Simulation summary

La3Co4Si2B2Br in P4/mmm
functional: DFT-r2SCAN
G-modulus: 39 GPa
modulus of elasticity: 100 GPa

Zr3O3N2 in C2
functional: DFT-r2SCAN
G-modulus: 63 GPa
modulus of elasticity: 167 GPa

Ba3Sr5 in Cmmm
functional: DFT-r2SCAN
G-modulus: 4.8 GPa
modulus of elasticity: 12.4 GPa
Poisson ratio (ν): 0.30
D_calc: 2.91 g/cm3
bulk modulus B: 10.5 GPa
elastic anisotropy index Aᵁ: 7.4

CaGe4Se5 in P1
functional: r2SCAN+rVV10
G-modulus: 23 GPa
modulus of elasticity: 58 GPa

manganese gold telluride MnAuTe4 in P2/m
functional: r2SCAN+rVV10
G-modulus: 21.2 GPa
modulus of elasticity: 52.0 GPa
Poisson ratio (ν): 0.23
D_calc: 7.62 g/cm3
bulk modulus B: 29.1 GPa
elastic anisotropy index Aᵁ: 1.7

Pd4GeAs in Pnma
functional: DFT-r2SCAN
G-modulus: 38 GPa
modulus of elasticity: 106 GPa

CoRu3Sb9Te3 in R3
functional: DFT-r2SCAN
G-modulus: 64 GPa
modulus of elasticity: 156 GPa

ZrZnGaAl intermetallic in Pmmm
functional: DFT-r2SCAN
G-modulus: 81.7 GPa
modulus of elasticity: 198 GPa
Poisson ratio (ν): 0.21
D_calc: 6.35 g/cm3
bulk modulus B: 113 GPa
elastic anisotropy index Aᵁ: 0.00

BaCuScTe2S in Cmcm
functional: r2SCAN+rVV10
G-modulus: 32.7 GPa
modulus of elasticity: 81.7 GPa
Poisson ratio (ν): 0.25
D_calc: 5.68 g/cm3
bulk modulus B: 53.4 GPa
elastic anisotropy index Aᵁ: 0.19

HfFe3Co8Ga4 intermetallic in R-3m
functional: DFT-r2SCAN
G-modulus: 93 GPa
modulus of elasticity: 241 GPa

Sc3S2 in R-3m
functional: DFT-r2SCAN
G-modulus: 48 GPa
modulus of elasticity: 123 GPa

Y3Ag3Bi4 intermetallic in I-43d
functional: r2SCAN+rVV10
G-modulus: 34.7 GPa
modulus of elasticity: 89.5 GPa
Poisson ratio (ν): 0.29
D_calc: 9.24 g/cm3
bulk modulus B: 70.7 GPa
elastic anisotropy index Aᵁ: 0.02

La4Pd3Sn intermetallic in Pmm2
functional: r2SCAN+rVV10
G-modulus: 19 GPa
modulus of elasticity: 52 GPa

strontium iron oxide Sr4Fe4O11 in Cmmm
functional: DFT-r2SCAN
G-modulus: 80 GPa
modulus of elasticity: 204 GPa

cesium silver uranium telluride CsAgUTe3 in Cmcm
functional: r2SCAN+rVV10
G-modulus: 15.4 GPa
modulus of elasticity: 38.2 GPa
Poisson ratio (ν): 0.24
D_calc: 6.68 g/cm3
bulk modulus B: 23.3 GPa
elastic anisotropy index Aᵁ: 0.86

cubic CaF2
functional: r2SCAN+rVV10
G-modulus: 45 GPa
modulus of elasticity: 117 GPa
lab value: shear modulus 41.8 GPa (fluorite, isotropic polycrystalline average), Young's modulus 108 GPa (polycrystal)